Simulation summary

Calculations on LiVO5Te [#19] (at 300 K) with r2SCAN yield a lattice thermal conductivity (a) of 1.5 W/(m K), a lattice thermal conductivity (b) of 1.4 W/(m K) and a lattice thermal conductivity (c) of 1.4 W/(m K).
With r2SCAN, we obtain for BaGeSi3O9 [#188] (at 600 K) a lattice thermal conductivity of 2.6 W/(m K), an isotopically pure lattice thermal conductivity of 2.6 W/(m K), a lattice thermal conductivity in 100 nm grains of 2.3 W/(m K), a lattice thermal diffusivity of 0.92 mm²/s, an isochoric heat capacity of 2.78 MJ/(m³ K) and a heat capacity weighted anharmonic linewidth percent of frequency of 3.4.
With r2SCAN, we obtain for Al4InS7 [#31] (at 600 K) a lattice thermal conductivity of 1.6 W/(m K), an isotopically pure lattice thermal conductivity of 1.6 W/(m K), a lattice thermal conductivity in 100 nm grains of 1.2 W/(m K), a lattice thermal diffusivity of 1.0 mm²/s, an isochoric heat capacity of 1.63 MJ/(m³ K) and a heat capacity weighted anharmonic linewidth percent of frequency of 3.1.
Calculations on Ir2HgS4 [#227] (at 600 K) with r2SCAN yield a lattice thermal conductivity of 3.2 W/(m K), an isotopically pure lattice thermal conductivity of 3.2 W/(m K), a lattice thermal conductivity in 100 nm grains of 2.2 W/(m K), a lattice thermal diffusivity of 1.5 mm²/s, an isochoric heat capacity of 2.09 MJ/(m³ K) and a heat capacity weighted anharmonic linewidth percent of frequency of 2.6.
Calculations on ZnSrOSe [#186] (at 300 K) with r2SCAN yield a lattice thermal conductivity (a) of 5.7 W/(m K), a lattice thermal conductivity (b) of 5.7 W/(m K) and a lattice thermal conductivity (c) of 3.2 W/(m K).
Calculations on Sc4Cu3Ba3O12 [#140] (at 300 K) with r2SCAN yield a lattice thermal conductivity of 2.4 W/(m K), an isotopically pure lattice thermal conductivity of 2.4 W/(m K), a lattice thermal conductivity in 100 nm grains of 1.9 W/(m K), a lattice thermal diffusivity of 0.94 mm²/s, an isochoric heat capacity of 2.50 MJ/(m³ K) and a heat capacity weighted anharmonic linewidth percent of frequency of 2.4.
With r2SCAN, we obtain for IrGaCaO6 [#163] (at 600 K) a lattice thermal conductivity (a) of 2.6 W/(m K), a lattice thermal conductivity (b) of 2.6 W/(m K) and a lattice thermal conductivity (c) of 1.6 W/(m K).
Calculations on RhPtAgO4 [#74] (at 600 K) with r2SCAN yield a lattice thermal conductivity of 3.3 W/(m K), an isotopically pure lattice thermal conductivity of 3.3 W/(m K), a lattice thermal conductivity in 100 nm grains of 2.8 W/(m K), a lattice thermal diffusivity of 1.1 mm²/s, an isochoric heat capacity of 3.05 MJ/(m³ K) and a heat capacity weighted anharmonic linewidth percent of frequency of 2.6.
Calculations on Pt3Ca2O8 [#166] (at 300 K) with r2SCAN yield a lattice thermal conductivity (a) of 32 W/(m K), a lattice thermal conductivity (b) of 32 W/(m K) and a lattice thermal conductivity (c) of 16 W/(m K).
With r2SCAN, we obtain for Y6TeO12 [R-3] (at 300 K) a lattice thermal conductivity of 6.4 W/(m K), an isotopically pure lattice thermal conductivity of 6.4 W/(m K), a lattice thermal conductivity in 100 nm grains of 4.1 W/(m K), a lattice thermal diffusivity of 2.7 mm²/s, an isochoric heat capacity of 2.39 MJ/(m³ K) and a heat capacity weighted anharmonic linewidth percent of frequency of 1.6.
With r2SCAN, we obtain for AlGaZnSe4 [#82] (at 600 K) a lattice thermal conductivity of 4.5 W/(m K), an isotopically pure lattice thermal conductivity of 4.5 W/(m K), a lattice thermal conductivity in 100 nm grains of 2.7 W/(m K), a lattice thermal diffusivity of 2.7 mm²/s, an isochoric heat capacity of 1.68 MJ/(m³ K) and a heat capacity weighted anharmonic linewidth percent of frequency of 1.9.
With r2SCAN+rVV10, we obtain for CuLaSe2 [#14] (at 300 K) a lattice thermal conductivity of 0.82 W/(m K), an isotopically pure lattice thermal conductivity of 0.82 W/(m K), a lattice thermal conductivity in 100 nm grains of 0.73 W/(m K), a lattice thermal diffusivity of 0.48 mm²/s, an isochoric heat capacity of 1.70 MJ/(m³ K) and a heat capacity weighted anharmonic linewidth percent of frequency of 6.7.
Calculations on ZnCuLa2As2O2 [#115] (at 300 K) with r2SCAN (remark: metallic, and in good metals electrons carry most of the heat; the lattice part leaves out scattering by electrons, so may be too high) yield a lattice thermal conductivity of 4.9 W/(m K), an isotopically pure lattice thermal conductivity of 4.9 W/(m K), a lattice thermal conductivity in 100 nm grains of 3.6 W/(m K), a lattice thermal diffusivity of 2.4 mm²/s, an isochoric heat capacity of 2.03 MJ/(m³ K) and a heat capacity weighted anharmonic linewidth percent of frequency of 2.5.
Calculations on Ti(SeO3)2 [P21/c] (at 300 K) with r2SCAN yield a lattice thermal conductivity of 1.5 W/(m K), an isotopically pure lattice thermal conductivity of 1.5 W/(m K), a lattice thermal conductivity in 100 nm grains of 1.4 W/(m K), a lattice thermal diffusivity of 0.66 mm²/s, an isochoric heat capacity of 2.20 MJ/(m³ K) and a heat capacity weighted anharmonic linewidth percent of frequency of 5.3.
Calculations on GdBi2O4Cl [P4/mmm] (at 300 K) with r2SCAN yield a lattice thermal conductivity of 6.1 W/(m K), an isotopically pure lattice thermal conductivity of 6.1 W/(m K), a lattice thermal conductivity in 100 nm grains of 4.7 W/(m K), a lattice thermal diffusivity of 2.9 mm²/s, an isochoric heat capacity of 2.09 MJ/(m³ K) and a heat capacity weighted anharmonic linewidth percent of frequency of 2.9.
Calculations on Ta7InO19 [#188] (at 300 K) with r2SCAN yield a lattice thermal conductivity of 1.5 W/(m K), an isotopically pure lattice thermal conductivity of 1.5 W/(m K), a lattice thermal conductivity in 100 nm grains of 1.5 W/(m K), a lattice thermal diffusivity of 0.60 mm²/s, an isochoric heat capacity of 2.53 MJ/(m³ K) and a heat capacity weighted anharmonic linewidth percent of frequency of 6.2.
Calculations on CuCrP2O8 [#11] (at 600 K) with r2SCAN+U yield a lattice thermal conductivity (a) of 3.7 W/(m K), a lattice thermal conductivity (b) of 4.0 W/(m K) and a lattice thermal conductivity (c) of 4.0 W/(m K).
With r2SCAN, we obtain for NiCu2SiS4 [#42] (at 600 K) a lattice thermal conductivity of 3.3 W/(m K), an isotopically pure lattice thermal conductivity of 3.3 W/(m K), a lattice thermal conductivity in 100 nm grains of 2.0 W/(m K), a lattice thermal diffusivity of 1.4 mm²/s, an isochoric heat capacity of 2.30 MJ/(m³ K) and a heat capacity weighted anharmonic linewidth percent of frequency of 4.9.
With r2SCAN, we obtain for Zn3CdO4 [#31] (at 300 K) a lattice thermal conductivity of 12 W/(m K), an isotopically pure lattice thermal conductivity of 13 W/(m K), a lattice thermal conductivity in 100 nm grains of 7.0 W/(m K), a lattice thermal diffusivity of 4.7 mm²/s, an isochoric heat capacity of 2.64 MJ/(m³ K) and a heat capacity weighted anharmonic linewidth percent of frequency of 0.97.
Calculations on Al2HgTe4 [#82] (at 300 K) with r2SCAN+rVV10 yield a lattice thermal conductivity of 1.9 W/(m K), an isotopically pure lattice thermal conductivity of 1.9 W/(m K), a lattice thermal conductivity in 100 nm grains of 1.0 W/(m K), a lattice thermal diffusivity of 1.5 mm²/s, an isochoric heat capacity of 1.21 MJ/(m³ K) and a heat capacity weighted anharmonic linewidth percent of frequency of 1.3.
Calculations on GaMnCu2Te4 [#121] (at 300 K) with r2SCAN+rVV10 (remark: metallic, and in good metals electrons carry most of the heat; the lattice part leaves out scattering by electrons, so may be too high) yield a lattice thermal conductivity of 7.5 W/(m K), an isotopically pure lattice thermal conductivity of 7.6 W/(m K), a lattice thermal conductivity in 100 nm grains of 3.5 W/(m K), a lattice thermal diffusivity of 5.1 mm²/s, an isochoric heat capacity of 1.47 MJ/(m³ K) and a heat capacity weighted anharmonic linewidth percent of frequency of 1.3.
Calculations on Sr3CoInO6 [R-3c] (at 300 K) with r2SCAN+U yield a lattice thermal conductivity (a) of 5.9 W/(m K), a lattice thermal conductivity (b) of 5.9 W/(m K) and a lattice thermal conductivity (c) of 9.3 W/(m K).
Calculations on spinel Sn3N4 [Fd-3m] (at 300 K) with r2SCAN yield a lattice thermal conductivity of 43 W/(m K), an isotopically pure lattice thermal conductivity of 46 W/(m K), a lattice thermal conductivity in 100 nm grains of 13 W/(m K), a lattice thermal diffusivity of 19 mm²/s, an isochoric heat capacity of 2.32 MJ/(m³ K) and a heat capacity weighted anharmonic linewidth percent of frequency of 0.69.
With r2SCAN, we obtain for TiHfO4 [#18] (at 300 K) a lattice thermal conductivity (a) of 5.0 W/(m K), a lattice thermal conductivity (b) of 6.3 W/(m K) and a lattice thermal conductivity (c) of 3.4 W/(m K).
With r2SCAN+rVV10, we obtain for Cd2SeS [P-4m2] (at 300 K) a lattice thermal conductivity (a) of 6.9 W/(m K), a lattice thermal conductivity (b) of 6.9 W/(m K) and a lattice thermal conductivity (c) of 6.7 W/(m K).
Calculations on La4N2S3 [#58] (at 600 K) with r2SCAN yield a lattice thermal conductivity (a) of 1.1 W/(m K), a lattice thermal conductivity (b) of 1.2 W/(m K) and a lattice thermal conductivity (c) of 3.0 W/(m K).
With r2SCAN, we obtain for SnHf3O8 [#3] (at 600 K) a lattice thermal conductivity of 5.5 W/(m K), an isotopically pure lattice thermal conductivity of 5.6 W/(m K), a lattice thermal conductivity in 100 nm grains of 4.1 W/(m K), a lattice thermal diffusivity of 1.8 mm²/s, an isochoric heat capacity of 3.15 MJ/(m³ K) and a heat capacity weighted anharmonic linewidth percent of frequency of 3.0.
Calculations on Mn3Sr4O8Cl2 [#139] (at 600 K) with r2SCAN+U+rVV10 yield a lattice thermal conductivity (a) of 3.7 W/(m K), a lattice thermal conductivity (b) of 3.7 W/(m K) and a lattice thermal conductivity (c) of 1.1 W/(m K).
With r2SCAN, we obtain for Ag3F8 [#14] (at 300 K) a lattice thermal conductivity of 1.3 W/(m K), an isotopically pure lattice thermal conductivity of 1.3 W/(m K), a lattice thermal conductivity in 100 nm grains of 1.2 W/(m K), a lattice thermal diffusivity of 0.51 mm²/s, an isochoric heat capacity of 2.61 MJ/(m³ K) and a heat capacity weighted anharmonic linewidth percent of frequency of 4.2.
Calculations on BiGeTe3 [#12] (at 300 K) with r2SCAN+rVV10 yield a lattice thermal conductivity of 1.1 W/(m K), an isotopically pure lattice thermal conductivity of 1.1 W/(m K), a lattice thermal conductivity in 100 nm grains of 0.96 W/(m K), a lattice thermal diffusivity of 0.87 mm²/s, an isochoric heat capacity of 1.27 MJ/(m³ K) and a heat capacity weighted anharmonic linewidth percent of frequency of 4.1.
Calculations on Ba3Cr2S6 [R-3c] (at 600 K) with r2SCAN yield a lattice thermal conductivity of 1.2 W/(m K), an isotopically pure lattice thermal conductivity of 1.2 W/(m K), a lattice thermal conductivity in 100 nm grains of 1.0 W/(m K), a lattice thermal diffusivity of 0.69 mm²/s, an isochoric heat capacity of 1.70 MJ/(m³ K) and a heat capacity weighted anharmonic linewidth percent of frequency of 4.9.
Calculations on gamma-TeO2 (at 600 K) with r2SCAN yield a lattice thermal conductivity (a) of 1.5 W/(m K), a lattice thermal conductivity (b) of 1.3 W/(m K) and a lattice thermal conductivity (c) of 1.4 W/(m K).